Calculated properties

crystal  symmetry  case  method  S (n-type, 10²⁰ cm⁻³, 600 K, τ ∝ 1/DOS) [uV/K]  p-type Seebeck coefficient S (10²⁰ cm⁻³, 600 K, DOS-proportional scattering) [uV/K]
Sr2CaMgSn2  P-4m2  temperature: 600, doping: 20  scattering in proportion to the density of states in r²SCAN with spin-orbit coupling  -174  84
Sr2IrH5  I4mm, #107  temperature: 600, doping: 20  scattering in proportion to the density of states in r²SCAN with spin-orbit coupling  -215  218
Na2PtH4  I4/mmm, #139  temperature: 600, bands: hse06, doping: 20  Boltzmann transport with scattering in proportion to the density of states (r²SCAN's bands fitted to HSE06's, with spin-orbit coupling)  -98  347